First-principles data

Co2Te3 [C2/m]; r2SCAN+rVV10; E_form -0.04 eV/atom
RuCo4NiGa2 [R-3m]; PET-OMat-S (machine-learned potential); lowest ω_opt(Γ) (< 0 if imaginary) 103.3 cm^-1
Ba6TeS4 [Cmcm]; r2SCAN+rVV10; stiffness matrix element C11 66.5 GPa; stiffness matrix element C12 29.4 GPa; stiffness matrix element C13 22.1 GPa; stiffness matrix element C22 52.6 GPa; stiffness matrix element C23 26.4 GPa; stiffness matrix element C33 55.9 GPa
MgNiSi2 [P21/m]; r²SCAN; Ni 3d orbital occupancy per atom 9.0; centroid of the occupied Ni 3d PDOS (EF = 0) -2.70 eV; Si 3p orbital occupancy per atom 3.2; centroid of the occupied Si 3p PDOS (EF = 0) -4.16 eV
(010)-oriented CuWO3F2 surface [P21/m], top layer half a plane of Cu, then OF; r²SCAN; surface energy 0.77 J/m²
MgZrTi2N [P4/mmm]; r²SCAN; bare Drude plasma energy 3.06 eV; smallest principal Drude plasma energy ħω_p 2.94 eV; lowest volume plasmon energy Ep 15.83 eV; absorptance averaged over the solar spectrum in the opaque limit 46 %; daylight transmittance of a 10 nm film 24 %; width of the energy range where the principal components of Re ε differ in sign 0.00 eV
Y3Bi2Se [P-3m1]; r2SCAN+rVV10; mean net atomic charge of Y from Bader analysis 1.70 e; mean net atomic charge of Bi from Bader analysis -1.73 e; mean net atomic charge of Se from Bader analysis -1.63 e
Ag2IF·H2O [P21]; r2SCAN+rVV10; atomic volume 15.7 Å^3/atom
FeGa on top of HfO2; r²SCAN (remark: a learned potential made the glass; this method failed a lab check: effective work function on HfO₂); gate electrode EWF 3.98 eV
rock-salt NdSb(100)/TiO2(100) (P42/mnm) Schottky contact; r2SCAN+rVV10 with HSE06 band edges (remark: this method failed a lab check: a barrier's change between two metals on one substrate; 4f levels left out); φBn 0.473 eV; φBp 2.90 eV
C9H14N4O4 [P21]; r2SCAN+rVV10; average electron effective mass 12.00 m0
K2TP [P21/c]; r2SCAN+rVV10; E_form -0.75 eV/atom
Sc3As2S [P-3m1], +3.6% biaxial strain in the (0001) plane; HSE06; atomic volume 20.4 Å^3/atom
LiCdGaTe3 [C2221]; HSE06; total magnetic moment per atom 0.00 μB per atom
tungstia [P21/c]; r2SCAN + spin-orbit coupling; spin-orbit-induced spin splitting in the valence band 0.00 meV; valence-band spin-splitting coefficient α 0.00 eV Å; spin splitting of the conduction band 0.00 meV; spin-splitting parameter α of the conduction band 0.00 eV Å
cubic perovskite NdAlO3 [Pm-3m]; r²SCAN (remark: 4f levels left out); formation energy relative to the convex hull 21 meV per atom; density 6.93 g cm⁻³; vs lab value: NdAlO3 (R-3c): density 7030 kg/m³
TiTa [P4/nmm]; r²SCAN; atomic volume 17.6 Å^3/atom
SrNiRh2Ga4 [R-3m]; r²SCAN; spectral reflectance R(λ) at 450 nm 44 %; spectral reflectance R(λ) at 550 nm 49 %; spectral reflectance R(λ) at 633 nm 62 %; spectral reflectance R(λ) at 650 nm 63 %
amorphous SiO (atomic ratio Si:O = 33.3:66.7), interstitial Co, mean over sites; HSE06 (remark: this method failed its lab check; a learned potential made the glass; HSE06 spreads holes too much in silica); effective Hubbard correlation energy U of the defect in the +1 charge state 3.00 eV
CsTa3O6(SeO3)2 [P-3m1], N at the O position, site 6i at 0.49 0.51 0.82; HSE06 (remark: further charges may be stable); (3+/1-) transition level above the valence band 1.94 eV; (3+/1-) transition level below the conduction band 2.21 eV
AgZnVS4 [I-4]; BLYP (remark: doubtful: it includes the strain energy of another functional's geometry); E_form -0.60 eV/atom
YCoGa6 [P4/mmm]; r²SCAN; atomic volume 17.1 Å^3/atom
Nb2CuCS2 [P3m1]; SevenNet-0 (machine-learned potential); lowest ω_opt(Γ) (< 0 if imaginary) 78.51 cm^-1
Zr2TiNbN [P4/mmm]; r²SCAN; bulk modulus B0 164 GPa
Cs2PtI4Cl2 [C2/m]; r²SCAN; bulk modulus B0 9 GPa
NaTaO3/La0.5Bi0.5Al0.25Sc0.75O3 on SrTiO3(001); a dielectric-dependent hybrid + spin-orbit coupling; valence band lineup (NaTaO3 measured from La0.5Bi0.5Al0.25Sc0.75O3) -1.030 eV; calculated band gap Eg of NaTaO3 4.452 eV; calculated band gap Eg of La0.5Bi0.5Al0.25Sc0.75O3 3.628 eV
LiMg2Hf3Ir6 [Immm]; r2SCAN+rVV10; D(E) averaged from about 0.4 eV below to about 0.4 eV above EF 0.280 states/eV per atom
YbCu4Cd [F-43m]; r²SCAN; plasma frequency ωp 4.25 eV; root-mean-square Fermi velocity 3.77 ×10⁵ m/s; ρ0λ product 11.5 ×10⁻¹⁶ Ω m²
Pd4PtIn [Cmmm]; r²SCAN; partial DOS of Pd 4d states at EF per eV and Pd atom 0.92; partial DOS of Pt 5d states at EF per eV and Pt atom 1.14; partial DOS of In 5s states at EF per eV and In atom 0.096; partial DOS of In 5p states at EF per eV and In atom 0.16
Y3Ir2In4 [P-6]; r²SCAN; plasma frequency ωp 3.36 eV; root-mean-square Fermi velocity 4.11 ×10⁵ m/s; ρ0λ product 19.4 ×10⁻¹⁶ Ω m²; smallest intraband plasma frequency 2.45 eV; maximum plasma energy ħω_p 4.67 eV; ρ × λ (best axis) 9.70 ×10⁻¹⁶ Ω m²
Bi7Ga2O11 [Aem2], wavelength: 555, thickness: 200; r2SCAN, from the optical spectrum; plasma frequency of the Drude term 2.41 eV
ZnSnAsP [I212121], 1 + 1 superlattice; mBEEF (remark: doubtful: it includes the strain energy of another functional's geometry); E_form -0.21 eV/atom